Simulation summary

formula & space group & system & functional & remark & result \\
\hline
zinc metagermanate ilmenite & - & electron carriers & r2SCAN + SOC & - & Seebeck coefficient at 600 K and a carrier concentration of 1e+18 cm⁻³ -411 μV K⁻¹; Seebeck coefficient at 600 K and a carrier concentration of 1e+19 cm⁻³ -220 μV K⁻¹; Seebeck coefficient at 600 K and a carrier concentration of 1e+20 cm⁻³ -74 μV K⁻¹ \\
α-divanadium pentoxide & - & vacancy on the oxygen sublattice, Wyckoff site 4e at 0.25, 0.1, 0.49, growth conditions giving the lowest defect formation energy & r2SCAN+rVV10 with HSE06 band edges & further charges may be stable & formation energy in the +2 charge state with the Fermi level at the valence band maximum -3.82 eV; formation energy in the +1 charge state with the Fermi level at the valence band maximum -1.41 eV \\
AlGeRu$_{2}$ & Fm-3m & - & r²SCAN & - & 400–700 nm absorption cross section per volume of a sphere in water in the small-particle limit 11 μm²/μm³; 700–1350 nm absorption cross section per volume of a sphere in water in the small-particle limit 15 μm²/μm³ \\
Mg2AgIn & P4/mmm & - & r²SCAN & - & shear modulus μ 17 GPa; E-modulus 45 GPa \\
ordered Sr$_{0.75}$Ca$_{0.25}$O & Cmmm & O 1s XPS peak & HSE06 & - & core-electron binding energy (CEBE) measured from the VB top 525.81 eV \\
CaLiO$_{6}$TaTi & P2$_{1}$ & - & r²SCAN & - & magnetic moment 0.00 μB/atom \\
BiCaO$_{5}$P & P-1 & at T = 600 K & r²SCAN & - & intragranular κ$_{lat}$ along the a axis (grain size 100 nm) 1.4 W/m-K; lattice thermal conductivity κ$_{L}$ of an individual 100 nm crystallite along the b axis 1.3 W/m-K; lattice thermal conductivity along the c axis within a single 100 nm grain 1.5 W/m-K \\
IrF$_{3}$ (iridium(III) fluoride) & Fd-3m & - & r²SCAN & - & valence-band separation E$_{v1}$ − E$_{v2}$ 0.00 eV \\
CrRh5Al4 & P4/mmm & - & r²SCAN & - & resistivity–mean free path product along the worst axis 42.3 ×10⁻¹⁶ Ω m² \\
La$_{3}$O$_{6}$Zn & Cmc2$_{1}$ & - & HSE06 & - & largest unsigned sphere-projected magnetic moment among oxygen sites 0.58 μ_B \\
rhombohedral yttrium oxide fluoride & - & migration of the Si$_\text{Y}$–V$_\text{Y}$ pair, 2- charge state & r²SCAN & this method missed its lab check & migration energy within the (0 0 1) plane 3.00 eV \\
Y4IrPd3 & P4/mmm & 193Ir Mössbauer spectrum & r²SCAN & - & iridium isomer shift referenced to metallic iridium 1.67 mm/s \\